Computed values

Calculations on orthorhombic PbGaO(BO3) (Pnma, No. 62) with r2SCAN meta-GGA yield a highest polar longitudinal optical phonon frequency of 1341 cm⁻¹.
Calculations on the (0 0 1) orthorhombic Ca2Zn3Si surface (Fmmm, No. 69) (a half-occupied layer of Ca termination above ZnSi) with r2SCAN meta-GGA yield a vacuum work function of 2.13 eV.
Calculations on Y8C3NS4 (R-3m) with r2SCAN meta-GGA yield a shear modulus of elasticity of 82.6 GPa, a modulus of elasticity of 200 GPa, a Poisson's ratio ν of 0.21, a ρ of 4.95 g/cm^3, a bulk modulus of elasticity of 115 GPa and a universal elastic anisotropy index of 0.13.
With r²SCAN+rVV10, we obtain for a Cu(111)/ZrO2(001) (tetragonal zirconia structure) stack an interlayer distance at the interface of 1.94 Å.
With r²SCAN with HSE06 band edges, we obtain for the Cl_O defect in rhombohedral HgCdO2 (R-3m, No. 166) (in equilibrium with the phases into which the crystal would decompose) a charge-state -1 formation energy (EF at the VB maximum) of 4.00 eV.
Calculations on hexagonal BaZnGe (P6_3/mmc, No. 194) (+2.4% biaxial strain in the (0001) plane, other dimensions held) with DFT (PBEsol) yield a density of electronic states g(E) within roughly 0.2 eV on either side of the Fermi level of 0.238 states/eV per atom, an energy difference ΔE with respect to the unstrained lattice of 10.66 meV atom⁻¹ and a direction-averaged in-plane stress σip (positive for tension) of 2.549 GPa.
With r²SCANh, we obtain for orthorhombic La3SbO7 (Cmcm, No. 63) a ΔEf of -3.18 eV atom⁻¹.
With r²SCAN+U, we obtain for triclinic SrMgV(PO4)2 (P-1, No. 2) (at 600 K) a median mean free path of heat carriers of 9.7 nm, a median vg of heat-carrying phonons of 3.2 km/s and a median τph (heat carriers) of 2.6 ps.
With WC, we obtain for hexagonal CoNi5 (P-6m2, No. 187) a net spin moment of 0.82 μB per atom.
Calculations on Co2O3 (Pbcn) with r²SCAN+U shifted to the HSE06 gap yield a static index of refraction (electronic only) of 2.71, an electronic dielectric constant of 7.34, an index of refraction n for 589 nm light of 2.88, a birefringence Δn at long wavelengths of 0.063, a birefringence Δn at 589 nm of 0.076 and an Abbe number of 13.
Calculations on triclinic Cu2ZnSiSeS3 (P1, No. 1) with r2SCAN meta-GGA yield a ρ of 4.40 g/cm^3, a decomposition energy ΔEd (compound minus competing phases) of 5 meV atom⁻¹ and a cohesive energy of the solid of 3.79 eV atom⁻¹.
With HSE06 hybrid DFT, we obtain for Pt on Ge's site in PtIn6Ge2O9 (Fm-3m) a (0/-) acceptor level above the valence band of 0.46 eV, a (0/-) acceptor level below the conduction band of 2.08 eV, a (-/2-) double acceptor level above the valence band of 1.31 eV, a (-/2-) double acceptor level below the conduction band of 1.24 eV, a (2-/3-) triple acceptor level above the valence band of 1.74 eV and a (2-/3-) triple acceptor level below the conduction band of 0.80 eV.
With r2SCAN meta-GGA, we obtain for orthorhombic BiAlO3 (P2_12_12_1, No. 19) a calculated smallest valence-to-conduction band separation at the same k-point of 4.14 eV.
With r²SCAN+rVV10, we obtain for AgAuBi6 (R-3) a wavelength of the reflectance dip of 470 nm and a minimum reflectance of the dip of 72 %.
Calculations on tetragonal Sc2Se (I4/mmm, No. 139) (on the lattice of Sc2Te) with rMS-RPBEl yield a density of electronic states g(E) within roughly 0.2 eV on either side of the Fermi level of 0.934 states/eV per atom.
Calculations on monoclinic KRaVS4 (P2_1/m, No. 11) with HSE06 hybrid DFT yield a calculated smallest valence-to-conduction band separation at the same k-point of 2.59 eV, a calculated band-gap energy (incl. SOC) of 2.53 eV and a calculated lowest direct bandgap including spin-orbit interaction of 2.59 eV.